Computed values

r2SCAN run on Bi5Ge2O12 (C2/m) finished: cell volume = 528.6 Å³, number of atoms in the cell = 38
r²SCAN+rVV10 run on V2AlC MAX phase (P63/mmc) finished: cell volume (Z = 2) = 94.08 Å³
PBEsol run on palladium hafnium germanide (Pd6HfGe4) (P-6m2) finished: cell volume (11 atoms) = 171.4 Å³, volume per atom = 15.58 Å³
r2SCAN run on Nb3Co (Pm-3n) finished: cell volume = 129.2 Å³, number of formula units Z = 2
PBEsol run on intermetallic Mn2PtNi9 (P4/mmm) finished: cell volume (12 atoms) = 133.4 Å³
r²SCAN+rVV10 run on Bi4Sb3Te (Pm) finished: cell volume (Z = 1) = 260.4 Å³
PET-OMat-S (machine-learned potential) run on RhPb (P63/mmc) finished: cell volume (Z = 2) = 85.07 Å³
r²SCAN+rVV10 run on mercury zinc arsenide (HgZnAs4) (C2) finished: cell volume = 281.3 Å³, number of formula units Z = 2, volume per atom = 23.44 Å³
PBEsol run on Hf2GeSiO8 (I-4m2) finished: cell volume = 271.1 Å³, number of formula units Z = 2
r2SCAN run on calcium gold phosphide (CaAuP) (P63/mmc) finished: cell volume = 125.1 Å³, number of atoms in the cell = 6
r2SCAN run on intermetallic TiPtAuZn (I-4m2) finished: cell volume (8 atoms) = 124.6 Å³
r2SCAN run on Zr6AlGe (F4132) finished: cell volume = 1337 Å³, number of atoms in the cell = 64
r2SCAN run on strontium gold tin germanide (Sr2Au3Sn4Ge) (P-4m2) finished: cell volume (10 atoms) = 253.9 Å³, volume per atom = 25.39 Å³
r2SCAN run on barium oxide (BaO) (I4/m) finished: cell volume = 505.0 Å³, number of formula units Z = 8
r²SCAN+rVV10 run on CsIn4I5 (I4/m) finished: cell volume (Z = 2) = 879.9 Å³, volume per atom = 44.00 Å³
r²SCAN+rVV10 run on BiThTe (Cmcm) finished: cell volume = 397.1 Å³, number of atoms in the cell = 12, volume per atom = 33.09 Å³
PET-OMat-S (machine-learned potential) run on intermetallic SnAu (R-3m) finished: cell volume (hexagonal axes, Z = 3) = 142.4 Å³
HSE06 run on SrSn2Se3 (Immm) finished: cell volume = 343.8 Å³, number of atoms in the cell = 12, volume per atom = 28.65 Å³
PBEsol run on Al6P5As (C222) finished: cell volume = 499.6 Å³, number of atoms in the cell = 24
LDA run on K3Sc3Se2STe3 (Cm) finished: cell volume = 631.6 Å³, number of atoms in the cell = 24
MACE-MPA-0 (machine-learned potential) run on Li2TaNbO6 (C2) finished: cell volume = 252.9 Å³, number of formula units Z = 2
r²SCAN+rVV10 run on RbF3 (Cmcm) finished: cell volume (16 atoms) = 258.9 Å³, volume per atom = 16.18 Å³
r2SCAN run on Th2Re2Si2C (C2/m) finished: cell volume = 259.6 Å³, number of formula units Z = 2, volume per atom = 18.54 Å³
r2SCAN run on BaAl2Te2Se2 (Cccm) finished: cell volume = 925.1 Å³, number of atoms in the cell = 28, volume per atom = 33.04 Å³
HSE12+SOC run on barium palladium platinum hydride (Ba2PdPtH8) (C2/m) finished: cell volume = 343.9 Å³, number of atoms in the cell = 24
r2SCAN run on Zr4N2AsSb (P-6m2) finished: cell volume = 133.2 Å³, number of atoms in the cell = 8
LDA run on B2 HfCo (Pm-3m) (remark: not the ground state) finished: cell volume = 29.21 Å³, number of formula units Z = 1, volume per atom = 14.60 Å³
r2SCAN run on lutetium oxyfluoride (LuOF) (F-43m) finished: cell volume = 147.5 Å³, number of atoms in the cell = 12
r²SCAN+U+rVV10 run on chromium vanadium fluoride (CrVF8) (P21/c) finished: cell volume (40 atoms) = 518.4 Å³, volume per atom = 12.96 Å³
LDA run on CdGeO2I2 (Pmm2) finished: cell volume (Z = 1) = 127.1 Å³
PET-OMAD-S (machine-learned potential) run on CSi3 (P3m1) finished: cell volume (Z = 2) = 115.4 Å³
PBEsol run on hafnium zirconium aluminum nitride (HfZr3AlN3) (P-6m2) finished: cell volume = 220.4 Å³, number of atoms in the cell = 16